compound; space group; system; theory; remark; result
Mo3Te2Se2S2; P3m1; -; HSE06+SOC; -; "undoped electrical conductivity over relaxation time along the a axis at room temperature 28 ×10¹⁸ per Ω m s; undoped electrical conductivity over relaxation time along the a axis at 600 K 28 ×10¹⁸ per Ω m s; undoped electrical conductivity over relaxation time along the a axis at 900 K 30 ×10¹⁸ per Ω m s"
ordered ZnTe0.5S0.5; Cm; native sulfur interstitial, under the most favorable growth conditions for the defect; r²SCAN with HSE06 band edges; further charges may be stable; "charge-state 0 formation energy (EF at the VB maximum) 2.48 eV; charge-state -2 formation energy (EF at the VB maximum) 6.18 eV"
YVO4; I41/amd; O vacancy, in the growth that favours it most; r²SCAN with HSE06 band edges; further charges may be stable; E_form (EF at midgap) 0.43 eV
La2Ti2O7 (lanthanum dititanate); P21; -; DFT-r2SCAN; signs depend on the cell's orientation; "d22 coefficient for second-harmonic generation 10.0 pm/V; d16 coefficient for second-harmonic generation 4.54 pm/V; d23 coefficient for second-harmonic generation -1.15 pm/V; d14 coefficient for second-harmonic generation 0.05 pm/V"
Ta3Mo7; C2/m; -; DFT-r2SCAN; -; calculated fundamental gap including spin–orbit effects 0.00 eV
Ra2MgBi2; Ibam; -; r²SCAN+rVV10; -; "average volume of radium atoms by Bader partitioning 37.5 Å3; average volume of magnesium atoms by Bader partitioning 8.3 Å3; average volume of bismuth atoms by Bader partitioning 62.7 Å3"
Rb4Au2BiP; Amm2; -; r²SCAN+rVV10; -; average volume per atom 34.5 Å3/atom
orthorhombic YGe3 (010) deposited on cubic YSb (100); -; -; r²SCAN+rVV10; -; "d_min (film–substrate) 2.74 Å; contact potential 0.845 eV"
Cu2Ti3O8; C2/m; start: r²SCAN; G₀W₀@r²SCAN; -; "fundamental gap from single-shot GW on top of r²SCAN 2.39 eV; minimum direct quasiparticle gap within a single spin channel (G_0W_0, r²SCAN starting point) 2.49 eV; splitting between majority- and minority-spin conduction band minima in r²SCAN-based G0W0 0.00 eV; valence band edge spin splitting (G0W0 on r2SCAN) 0.00 eV"
NbGa2Al; I4/mmm; -; DFT-r2SCAN; -; "Nb 4d orbital occupancy per atom 4.7; occupied Nb 4d band centre relative to EF -2.55 eV; Ga 4s orbital occupancy per atom 0.9; occupied Ga 4s band centre relative to EF -7.38 eV; Ga 4p orbital occupancy per atom 2.2; occupied Ga 4p band centre relative to EF -4.24 eV"
Cd3BeS4; I-42m; -; DFT-r2SCAN; -; ε_elec from r2SCAN 5.43
glassy AlN; -; aluminum-site tellurium, mean value for the sites sampled; DFT-HSE06; "this method failed its lab check in oxides; a learned potential made the glass"; "ε(+/2+) − Ev 0.37 eV; Ec − ε(+/2+) 3.15 eV; ε(0/+) − Ev 2.39 eV; Ec − ε(0/+) 1.12 eV"